Simulation summary

| Formula | Space group | Case | Functional | Remark | Result |
|---|---|---|---|---|---|
| Ag4 Se4 Sn1 | Cmcm | - | r²SCAN+rVV10 | - | centroid of the occupied Se 4p PDOS (E_F = 0) -3.11 eV |
| Ge1 Pd1 S3 | C2/m | aluminum at the germanium position, under the most favorable growth conditions for the defect | r²SCAN+rVV10 with HSE06 band edges | - | formation energy with the Fermi level at midgap 0.60 eV |
| Ge1 Hf1 Nb2 | Cmcm | - | r²SCAN | - | modulus of elasticity in shear 63.7 GPa; Young's modulus 169 GPa; Poisson's ratio 0.33; D_calc 9.95 g cm⁻³; bulk modulus −V(∂P/∂V) 160 GPa; universal anisotropy index A^U 1.8 |
| MnMoO3(SeO3)·H2O | P-1 | - | r²SCAN+U | - | asymptotic Curie temperature -11 K |
| Al1 Ce1 Si2 | P-3m1 | (10-11)-oriented surface | r²SCAN | - | E_vac − E_F 3.72 eV |
| amorphous Sn43Ga37Al13Zn7 oxide | - | - | r²SCAN+rVV10 | a learned potential made the glass; this method failed its lab check; its conductivities tend to be low | thermal conductivity at 100 K from Allen-Feldman theory 0.435 W/m·K; thermal conductivity at 150 K from Allen-Feldman theory 0.588 W/m·K; thermal conductivity at 200 K from Allen-Feldman theory 0.694 W/m·K; thermal conductivity at 250 K from Allen-Feldman theory 0.769 W/m·K; thermal conductivity at 400 K from Allen-Feldman theory 0.888 W/m·K; thermal conductivity at 500 K from Allen-Feldman theory 0.925 W/m·K |
| Sc6Cu2Zn | Immm | - | r²SCAN | - | Sc 3d electron count per atom (filled states) 1.9; centroid of the occupied Sc 3d PDOS (E_F = 0) -1.19 eV; Cu 3d electron count per atom (filled states) 9.7; centroid of the occupied Cu 3d PDOS (E_F = 0) -3.65 eV; Zn 3d electron count per atom (filled states) 9.9; centroid of the occupied Zn 3d PDOS (E_F = 0) -7.00 eV |
| Ca2LaRu | Pnma | - | r²SCAN | - | Ru atomic magnetic moment μ(Ru) 0.09 Bohr magnetons |
| LiCd2InSe2S2 | Fmm2 | - | r²SCAN | - | theoretical E_g 1.80 eV |
| Ag2 Cl6 Li1 Zn1 | P1 | - | r²SCAN | - | λ_dip (reflectance) 440 nm; reflectivity at the dip 6 % |
| triclinic cupric tungstate | - | T/K = 600 | r²SCAN | - | κ_lat (a axis) 3.0 W/m·K; lattice thermal conductivity along [010] 4.5 W/m·K; κ_L along c 2.6 W/m·K |
| Ag2 S2 Sn1 Te2 Zn1 | Fmm2 | - | GGA-PBEsol | - | volume 26.4 Å³ per atom |
| Au2 La5 Ru2 | Cmce | - | r²SCAN | - | lanthanum 5d density of states at the Fermi energy per eV per lanthanum atom 0.58; lanthanum 4f density of states at the Fermi energy per eV per lanthanum atom 0.061; ruthenium 4d density of states at the Fermi energy per eV per ruthenium atom 0.21; gold 5d density of states at the Fermi energy per eV per gold atom 0.038 |
| Pb2SeS3 | Fmm2 | - | r²SCAN | doubtful: the cell and its end members may not have kept one structure | mixing energy relative to PbSe2 and PbS2 in the I4/mcm structure 10.71 meV atom⁻¹ |
| LiGeBO4 | I-4 | Ge vacancy | HSE | - | trap level E_t − E_v (+3/+4) 0.06 eV; trap depth E_c − E_t (+3/+4) 6.73 eV; trap level E_t − E_v (+2/+3) 0.65 eV; trap depth E_c − E_t (+2/+3) 6.13 eV; trap level E_t − E_v (+1/+2) 2.05 eV; trap depth E_c − E_t (+1/+2) 4.73 eV |
| Fe1 Si2 W1 | P4/nmm | - | r²SCAN | - | volume 12.8 Å³ per atom |
| Nb4W | I4/m | - | PBEsol+DMFT | - | largest paramagnetic-state d-shell local moment at long times 0.108 Bohr magnetons; instantaneous d-shell moment (maximum over sites) 1.732 Bohr magnetons; mass enhancement m*/m 1.093 |
| Ge2 Na2 O7 Zr1 | P-1 | T/K = 300 | r²SCAN | - | frequency at 50% cumulative lattice thermal conductivity for 100 nm grains 71 1/cm; frequency at 90% cumulative lattice thermal conductivity for 100 nm grains 313 1/cm |
| In2 Se4 Sr1 | Fddd | antisite indium on the strontium sublattice, 16f position, fractional coordinates 0.12, 0.37, 0.12, synthesis conditions most favouring the defect | r²SCAN+rVV10 with HSE06 band edges | further charges may be stable | defect formation energy of the +1 charge state for E_F at the valence band edge 0.18 eV; defect formation energy of the 0 charge state for E_F at the valence band edge 1.09 eV; defect formation energy of the -1 charge state for E_F at the valence band edge 2.37 eV |
| Al1 Cr1 Pt2 | I4/mmm | - | r²SCAN | - | largest spin magnetic moment in an atom-centered sphere 3.32 Bohr magnetons |
| Ba1 F7 Mg1 Mn1 | P2_1/c | - | r²SCAN+U | - | effective mass of electrons in the [101] direction 5.4 mₑ; electron effective mass along the b axis 18 mₑ |
| Ba1 Hf1 Se3 | Cmcm | - | r²SCAN+rVV10 | - | conduction-band effective mass along a 0.18 mₑ; electron effective mass along c 0.19 mₑ |
| Ga3 Zn1 | Pm-3m | - | r²SCAN | - | interband contribution to ε_2 at 3 eV 4.6; interband contribution to ε_2 at 5 eV 0.96 |
| Sc4Rh5In | P4/mmm | - | r²SCAN | - | average atomic basin volume of scandium from Bader analysis 10.0 Å³; average atomic basin volume of rhodium from Bader analysis 21.9 Å³; average atomic basin volume of indium from Bader analysis 15.6 Å³ |